First-principles data

In1 S3 Sb1 (No. 62), vacancy on the Sb sublattice, under the most favorable growth conditions for the defect
functional: r²SCAN+rVV10 with HSE06 band edges
remark: further charges may be stable
defect formation energy ΔHD,q (q = +3, EF = EV): -0.45 eV
defect formation energy ΔHD,q (q = +1, EF = EV): 0.47 eV
defect formation energy ΔHD,q (q = 0, EF = EV): 2.01 eV
defect formation energy ΔHD,q (q = -1, EF = EV): 2.59 eV
defect formation energy ΔHD,q (q = -2, EF = EV): 4.10 eV
defect formation energy ΔHD,q (q = -3, EF = EV): 4.91 eV

Al2 Cu3 Ga1 Se6 (No. 5), antisite Ga on the Al sublattice, 2a site (0, 0.5, 0), most favorable growth conditions for the defect
functional: r²SCAN with HSE06 band edges
defect formation energy ΔHD,q (q = 0, EF = EV): 0.00 eV
defect formation energy ΔHD,q (q = -1, EF = EV): 2.92 eV

Ga3 In1 N4 (No. 156), N self-interstitial, in equilibrium with the host's decomposition products
functional: r²SCAN with HSE06 band edges
defect formation energy ΔHD,q (q = +1, EF = EV): 2.66 eV
defect formation energy ΔHD,q (q = 0, EF = EV): 4.08 eV
defect formation energy ΔHD,q (q = -1, EF = EV): 6.00 eV

β-Ca2SiO4 (No. 14), Cl substitutional on O, crystallographic site 4e at (0.15, 0.17, 0.14), synthesis conditions most favoring the defect
functional: r²SCAN with HSE06 band edges
defect formation energy ΔHD,q (q = +1, EF = EV): -1.81 eV

1T-TiS2, Ga substitutional on Ti, under the most favorable growth conditions for the defect
functional: r²SCAN+rVV10 with HSE06 band edges
remark: further charges may be stable
defect formation energy ΔHD,q (q = +1, EF = EV): 1.72 eV
defect formation energy ΔHD,q (q = -1, EF = EV): 1.41 eV

Ag2Ga2Te3Se (C2), Ag on Ga's site, in the growth that favours it most
functional: r²SCAN+rVV10 with HSE06 band edges
defect formation energy ΔHD,q (q = 0, EF = EV): 1.46 eV
defect formation energy ΔHD,q (q = -1, EF = EV): 1.64 eV
defect formation energy ΔHD,q (q = -2, EF = EV): 2.13 eV

Ir1 S1 Si1 (No. 14), vacancy on the Si sublattice, under the most favorable growth conditions for the defect
functional: r²SCAN with HSE06 band edges
remark: further charges may be stable
defect formation energy ΔHD,q (q = -1, EF = EV): 4.25 eV
defect formation energy ΔHD,q (q = -2, EF = EV): 5.49 eV
defect formation energy ΔHD,q (q = -3, EF = EV): 7.35 eV

Li4 Nb3 O12 Ta1 (No. 146), F substitutional on O, 9b position, fractional coordinates 0.01, 0.38, 0.47, optimal growth conditions for forming the defect
functional: r²SCAN with HSE06 band edges
remark: further charges may be stable
defect formation energy ΔHD,q (q = +1, EF = EV): -3.41 eV
defect formation energy ΔHD,q (q = 0, EF = EV): 0.86 eV

C14H13N5O5 (No. 2), vacancy on the O sublattice, chemical potentials from equilibrium with the compound's decomposition products, position 2i, (x, y, z) = (0.38, 0.73, 0.93)
functional: r²SCAN+rVV10 with HSE06 band edges
remark: Its formation energy is below zero at every Fermi level, so either the crystal takes up this defect in bulk, or a competing phase that would limit it isn't listed
defect formation energy ΔHD,q (q = +1, EF = EV): -1.01 eV
defect formation energy ΔHD,q (q = 0, EF = EV): -0.80 eV
defect formation energy ΔHD,q (q = -1, EF = EV): 2.01 eV

Ag3 Cu3 P2 S8 (No. 1), F substitutional on S, 1a site (0.4, 0.5, 0.78), most favorable growth conditions for the defect
functional: r²SCAN with HSE06 band edges
defect formation energy ΔHD,q (q = +1, EF = EV): 0.11 eV
defect formation energy ΔHD,q (q = 0, EF = EV): 2.29 eV
defect formation energy ΔHD,q (q = -1, EF = EV): 2.61 eV

Ba3TiS5 (I4/mcm), N on S's site, site 16l at 0.15 0.65 0.35, in the growth that favours it most
functional: r²SCAN+rVV10 with HSE06 band edges
defect formation energy ΔHD,q (q = +1, EF = EV): 2.55 eV
defect formation energy ΔHD,q (q = -1, EF = EV): 3.30 eV

B6 P1 (No. 166), As substitutional on P, under the most favorable growth conditions for the defect
functional: r²SCAN with HSE06 band edges
defect formation energy ΔHD,q (q = 0, EF = EV): 0.10 eV

Cu2 O4 W1 (No. 2), Cl substitutional on O, 2i site at (0.49, 0.45, 0.66), under the growth conditions most favorable for the defect
functional: r²SCAN with HSE06 band edges
defect formation energy ΔHD,q (q = +1, EF = EV): 0.87 eV
defect formation energy ΔHD,q (q = 0, EF = EV): 2.13 eV
defect formation energy ΔHD,q (q = -1, EF = EV): 4.00 eV

Bi3GaS6 (Cmc21), Ga vacancy, in the growth that favours it most
functional: r²SCAN+rVV10 with HSE06 band edges
remark: further charges may be stable
defect formation energy ΔHD,q (q = -3, EF = EV): 4.86 eV

C1 O5 Sr3 (No. 140), Cl substitutional on O, 16l site at (0.12, 0.62, 0.33), under the defect's most favorable growth conditions
functional: r²SCAN with HSE06 band edges
defect formation energy ΔHD,q (q = 0, EF = EV): 3.54 eV
defect formation energy ΔHD,q (q = -1, EF = EV): 8.09 eV

SrBe2N2 (I4/mcm), interstitial Be, in the growth that favours it most
functional: r²SCAN with HSE06 band edges
remark: further charges may be stable
defect formation energy ΔHD,q (q = +2, EF = EV): -2.48 eV
defect formation energy ΔHD,q (q = +1, EF = EV): 0.08 eV

chalcopyrite Ga2AsP (No. 122), antisite As on the Ga sublattice, under the most favorable growth conditions for the defect
functional: r²SCAN with HSE06 band edges
defect formation energy ΔHD,q (q = +2, EF = EV): 0.41 eV
defect formation energy ΔHD,q (q = +1, EF = EV): 0.88 eV
defect formation energy ΔHD,q (q = 0, EF = EV): 1.78 eV
defect formation energy ΔHD,q (q = -1, EF = EV): 3.59 eV
defect formation energy ΔHD,q (q = -2, EF = EV): 5.61 eV
defect formation energy ΔHD,q (q = -3, EF = EV): 8.13 eV

Be1 Ge2 N4 Zn1 (No. 82), vacancy on the N sublattice, in equilibrium with the host's decomposition products
functional: r²SCAN with HSE06 band edges
defect formation energy ΔHD,q (q = +1, EF = EV): -0.28 eV
defect formation energy ΔHD,q (q = 0, EF = EV): 2.27 eV
defect formation energy ΔHD,q (q = -1, EF = EV): 5.48 eV

grossular (Ca3Al2Si3O12), vacancy on the Si sublattice, under the most favorable growth conditions for the defect
functional: r²SCAN with HSE06 band edges
remark: further charges may be stable
defect formation energy ΔHD,q (q = +2, EF = EV): 2.06 eV
defect formation energy ΔHD,q (q = +1, EF = EV): 4.01 eV
defect formation energy ΔHD,q (q = 0, EF = EV): 6.36 eV
defect formation energy ΔHD,q (q = -3, EF = EV): 15.90 eV
defect formation energy ΔHD,q (q = -4, EF = EV): 20.76 eV

Ca3InP3 (Pnma), C on P's site, site 4c at 0.05 0.25 0.37, in the growth that favours it most
functional: r²SCAN with HSE06 band edges
remark: further charges may be stable
defect formation energy ΔHD,q (q = 0, EF = EV): 3.08 eV
defect formation energy ΔHD,q (q = -1, EF = EV): 3.16 eV

rhombohedral YOF (No. 166), Ru interstitial, under the most favorable growth conditions for the defect
functional: r²SCAN with HSE06 band edges
defect formation energy ΔHD,q (q = +4, EF = EV): -4.01 eV
defect formation energy ΔHD,q (q = +3, EF = EV): -3.69 eV
defect formation energy ΔHD,q (q = +2, EF = EV): -1.67 eV
defect formation energy ΔHD,q (q = +1, EF = EV): 2.29 eV
defect formation energy ΔHD,q (q = 0, EF = EV): 6.88 eV
defect formation energy ΔHD,q (q = -1, EF = EV): 12.78 eV

2H-WSe2 (No. 194), Sn substitutional on Se, under the most favorable growth conditions for the defect
functional: r²SCAN+rVV10 with HSE06 band edges
defect formation energy ΔHD,q (q = +1, EF = EV): 2.31 eV
defect formation energy ΔHD,q (q = 0, EF = EV): 2.41 eV
defect formation energy ΔHD,q (q = -1, EF = EV): 3.04 eV
defect formation energy ΔHD,q (q = -2, EF = EV): 4.11 eV

Dy2 S4 Zn1 (No. 62), N substitutional on S, 4c site (0.41, 0.25, 0.27), most favorable growth conditions for this defect
functional: r²SCAN with HSE06 band edges
defect formation energy ΔHD,q (q = +2, EF = EV): 1.73 eV
defect formation energy ΔHD,q (q = -1, EF = EV): 2.70 eV

Br7 Cs2 Ge2 Rb1 (No. 12), antisite Rb on the Cs sublattice, in equilibrium with the host's decomposition products
functional: r²SCAN+rVV10 with HSE06 band edges
defect formation energy ΔHD,q (q = 0, EF = EV): 0.12 eV